[r²SCAN shifted to the HSE06 gap] AlAs₃O₉ (space group #9): refractive index in the long-wavelength limit = 1.72, high-frequency relative permittivity = 2.94, real refractive index (589 nm) = 1.74, optical birefringence (λ → ∞) = 0.034, optical anisotropy Δn (589 nm) = 0.035, Abbe number Vd = 46
[r²SCAN+U] Ca₂NiOsO₆ (space group #14): principal EFG component Vzz at the Ca site = -2.05 ×10²¹ V/m², EFG asymmetry parameter η at the Ca site = 0.12, magnitude of CQ(Ca) = 2.02 MHz, highest Ca NQR frequency = 0.432 MHz, principal EFG component Vzz at the Ni site = 1.26 ×10²¹ V/m², EFG asymmetry parameter η at the Ni site = 0.64
[r²SCAN+rVV10] Mg(NO₃)₂·2H₂O (space group #14): principal EFG component Vzz at the Mg site = -1.22 ×10²¹ V/m², EFG asymmetry parameter η at the Mg site = 0.62, magnitude of CQ(Mg) = 5.86 MHz, highest Mg NQR frequency = 1.65 MHz, principal EFG component Vzz at the N site = -0.60 ×10²¹ V/m², EFG asymmetry parameter η at the N site = 0.95
[r²SCAN+rVV10 with HSE06 band edges] LiPd(0001) contact to YAlO₃(001) (remark: this method failed a lab check: a barrier's change between two metals on one substrate): n-type Schottky barrier = 2.39 eV, p-type Schottky barrier = 4.97 eV
[r²SCAN] LaMnRuC2 (space group I-4m2): mean imaginary part of the interband dielectric function from 800 to 2500 nm = 24
[DD-RSH-CAM] CsTmZnSe₃ (space group #63), missing Cs atom (VCs) (remark: further charges may be stable; 4f levels left out): E(0/−) - E_VBM = 0.20 eV, E_CBM - E(0/−) = 3.46 eV
[r²SCAN] K₃SbO₄ (space group #13), (0 1 1) surface plane: γ_surf = 0.34 J/m^2
[r²SCAN] Sc2B (space group P63/mmc): cell volume per atom = 17.3 A^3/atom
[r²SCAN] CsCrPuO6 (space group Imma): magnetisation μ0M = 0.25 T, spin polarization at the Fermi level = 100 %
[r²SCAN] Ag₆AuBi (space group #123): average atomic basin volume of silver from Bader analysis = 17.8 Å^3, average atomic basin volume of gold from Bader analysis = 20.3 Å^3, average atomic basin volume of bismuth from Bader analysis = 23.9 Å^3
[SevenNet-l3i5 (machine-learned potential)] Ca2Rh3AgO8 (space group R3m), neutral Ca vacancy (6-fold site), 56-atom cell, from the pure elements: formation enthalpy = 6.56 eV
[r²SCAN] Cr₇Ge (space group #200) (remark: doubtful: two programs disagree under PBEsol): imaginary part of the refractive index at 589 nm = 4.835